Simulation summary

BiTaSe4 (space group Pnna) was studied in SevenNet-l3i5 (machine-learned potential), where its unit cell volume equals 672.2 Å³ and its number of formula units Z equals 4.

Within DFT (PBEsol), Tl3BiSe4 (space group I4/mmm) is found to have a unit cell volume (16 atoms) of 434.7 Å³ and a volume per atom of 27.17 Å³.

Within r2SCAN meta-GGA, CeThN2Te (space group Cmmm) is found to have a volume of the unit cell (Z = 4) of 427.4 Å³.

Within DFT (PBEsol), Ag3Cd2AsO6 (space group C2/m) is found to have a cell volume of 334.6 Å³ and a number of atoms in the cell of 24.

Rb2HOCl (space group P2_1/m) was studied in SevenNet-0 (machine-learned potential), where its cell volume V equals 256.6 Å³, its number of atoms in the cell equals 10 and its volume per atom equals 25.66 Å³.

RbPt3Hg5 (space group P6/mmm) was studied in r2SCAN meta-GGA, where its unit cell volume (Z = 1) equals 207.8 Å³ and its volume per atom equals 23.09 Å³.

Within r2SCAN meta-GGA, CaZn5O6 (space group P31m) is found to have a unit cell volume of 150.9 Å³ and a number of formula units Z of 1.

BaCuSeS (space group Cmce) was studied in r2SCAN meta-GGA, where its unit cell volume (Z = 8) equals 746.6 Å³.